1. SrTaNO$_2$ in Pmc2$_1$, +1% strain applied along the [010] axis: DFT-HSE06 atomic volume 13.3 Å³/atom